Computed values

When CaPt$_2$In$_3$ [#224] is calculated with DFT (r2SCAN), the field gradient Vzz (Ca) is 0.00 ×10²¹ V/m², the field gradient Vzz (In) is -4.63 ×10²¹ V/m², the field gradient's asymmetry (In) is 0.00, the quadrupole coupling size (In) is 86.5 MHz and the highest NQR line (In) is 14.4 MHz.

We ran DFT (r2SCAN) on ordered Cs$_{0.5}$K$_{1.5}$AuH$_3$ [#164] and found that its field gradient Vzz (Cs) is -9.18 ×10²¹ V/m², its field gradient's asymmetry (Cs) is 0.00, its quadrupole coupling size (Cs) is 0.762 MHz, its highest NQR line (Cs) is 0.163 MHz, its field gradient Vzz (H) is 0.94 ×10²¹ V/m² and its field gradient's asymmetry (H) is 0.21.

We ran DFT (r2SCAN) on MgPt$_6$In [#123] and found that its field gradient Vzz (Mg) is -0.09 ×10²¹ V/m², its field gradient's asymmetry (Mg) is 0.00, its quadrupole coupling size (Mg) is 0.444 MHz, its highest NQR line (Mg) is 0.133 MHz, its field gradient Vzz (In) is 1.10 ×10²¹ V/m² and its field gradient's asymmetry (In) is 0.00.

When Ba2Rh2Sb [C2/c] is calculated with r2SCAN+rVV10, the field gradient Vzz (Ba) is -14.0 ×10²¹ V/m², the field gradient's asymmetry (Ba) is 0.83, the quadrupole coupling size (Ba) is 80.0 MHz, the highest NQR line (Ba) is 44.4 MHz, the field gradient Vzz (Rh) is -6.46 ×10²¹ V/m² and the field gradient's asymmetry (Rh) is 0.77.

We ran r2SCAN+rVV10 on Cu2SbTe2 [P63/mmc] and found that its field gradient Vzz (Cu) is 0.27 ×10²¹ V/m², its field gradient's asymmetry (Cu) is 0.00, its quadrupole coupling size (Cu) is 1.46 MHz, its highest NQR line (Cu) is 0.731 MHz, its field gradient Vzz (Sb) is 19.1 ×10²¹ V/m² and its field gradient's asymmetry (Sb) is 0.00.

When La$_2$Fe$_2$Si$_2$C [#12] is calculated with DFT (r2SCAN), the field gradient Vzz (Si) is 3.93 ×10²¹ V/m², the field gradient's asymmetry (Si) is 0.69, the field gradient Vzz (C) is -2.61 ×10²¹ V/m² and the field gradient's asymmetry (C) is 0.18.

We ran DFT (r2SCAN) on LaSc$_2$In$_3$ [#123] and found that its field gradient Vzz (La) is -6.97 ×10²¹ V/m², its field gradient's asymmetry (La) is 0.00, its quadrupole coupling size (La) is 34.7 MHz, its highest NQR line (La) is 7.44 MHz, its field gradient Vzz (Sc) is 0.24 ×10²¹ V/m² and its field gradient's asymmetry (Sc) is 0.00.

When Cs2CuAl3F12 [R-3m] is calculated with DFT (r2SCAN), the field gradient Vzz (Cs) is -0.70 ×10²¹ V/m², the field gradient's asymmetry (Cs) is 0.00, the quadrupole coupling size (Cs) is 0.058 MHz, the highest NQR line (Cs) is 0.013 MHz, the field gradient Vzz (Cu) is 0.57 ×10²¹ V/m² and the field gradient's asymmetry (Cu) is 0.00.

When Sr$_2$ZnSn$_2$ [#12] is calculated with DFT (r2SCAN), the field gradient Vzz (Zn) is -1.89 ×10²¹ V/m², the field gradient's asymmetry (Zn) is 0.24, the quadrupole coupling size (Zn) is 5.59 MHz and the highest NQR line (Zn) is 1.66 MHz.

We ran r2SCAN+rVV10 on CsUSe$_2$ [#166] and found that its field gradient Vzz (Cs) is -13.5 ×10²¹ V/m², its field gradient's asymmetry (Cs) is 0.00, its quadrupole coupling size (Cs) is 1.12 MHz, its highest NQR line (Cs) is 0.239 MHz, its field gradient Vzz (Se) is -0.24 ×10²¹ V/m² and its field gradient's asymmetry (Se) is 0.00.

We ran DFT (r2SCAN) on Sr$_3$CuGa$_3$ [#12] and found that its field gradient Vzz (Cu) is 3.00 ×10²¹ V/m², its field gradient's asymmetry (Cu) is 0.32, its quadrupole coupling size (Cu) is 16.0 MHz and its highest NQR line (Cu) is 8.12 MHz.

We ran r2SCAN+rVV10 on FrLiMgPo2 [I-4m2] and found that its field gradient Vzz (Fr) is -4.09 ×10²¹ V/m², its field gradient's asymmetry (Fr) is 0.00, its field gradient Vzz (Li) is -0.006 ×10²¹ V/m², its field gradient's asymmetry (Li) is 0.00, its quadrupole coupling size (Li) is 0.0056 MHz and its highest NQR line (Li) is 0.0028 MHz.

We ran DFT (r2SCAN) on HfZrTiNi2Pd2As4 [Pm] and found that its field gradient Vzz (Hf) is -6.73 ×10²¹ V/m², its field gradient's asymmetry (Hf) is 0.45, its quadrupole coupling size (Hf) is 549 MHz, its highest NQR line (Hf) is 115 MHz, its field gradient Vzz (Zr) is -4.19 ×10²¹ V/m² and its field gradient's asymmetry (Zr) is 0.23.

We ran DFT (r2SCAN) on Cu$_6$In [#148] and found that its field gradient Vzz (Cu) is -1.60 ×10²¹ V/m², its field gradient's asymmetry (Cu) is 0.67, its quadrupole coupling size (Cu) is 8.50 MHz, its highest NQR line (Cu) is 4.56 MHz, its field gradient Vzz (In) is -2.29 ×10²¹ V/m² and its field gradient's asymmetry (In) is 0.00.

When NiPdGe$_2$ [#31] is calculated with DFT (r2SCAN), the field gradient Vzz (Ni) is -1.02 ×10²¹ V/m², the field gradient's asymmetry (Ni) is 0.82, the quadrupole coupling size (Ni) is 3.98 MHz, the highest NQR line (Ni) is 2.20 MHz, the field gradient Vzz (Pd) is 3.05 ×10²¹ V/m² and the field gradient's asymmetry (Pd) is 0.65.

We ran DFT (r2SCAN) on yttrium oxyselenide [#164] and found that its field gradient Vzz (Y) is -0.063 ×10²¹ V/m², its field gradient's asymmetry (Y) is 0.00, its field gradient Vzz (O) is -1.88 ×10²¹ V/m², its field gradient's asymmetry (O) is 0.00, its quadrupole coupling size (O) is 1.17 MHz and its highest NQR line (O) is 0.350 MHz.